DFT results

a-In–W–O (30.7 at.% In, 5.8 at.% W and 63.5 at.% O) by r²SCAN with HSE06's shift (remark: a learned potential made the glass) → computed Tauc gap 3.026 eV, refractive index at 633 nm 2.116